r2SCAN gives Pt3Mo [No. 123] a Mo–Pt nearest-neighbor distance of 2.74 Å and a NN Pt–Pt separation of 2.75 Å.
r2SCAN predicts that Pd4MgSc2La [No. 166] has a Mg–Pd nearest-neighbor distance of 2.66 Å, a Sc–Pd nearest-neighbor distance of 2.76 Å and a La–Pd nearest-neighbor distance of 3.16 Å.
r2SCAN predicts that NbInBa4O8 [No. 65] has a Nb–O nearest-neighbor distance of 1.98 Å, an In–O nearest-neighbor distance of 2.15 Å and a Ba–O nearest-neighbor distance of 2.57 Å.
r2SCAN+rVV10 gives C12H8Br2O [Ccc2] a C–H nearest-neighbor distance of 1.08 Å, a C–O nearest-neighbor distance of 1.38 Å, a NN C–C separation of 1.39 Å and a C–Br nearest-neighbor distance of 1.90 Å.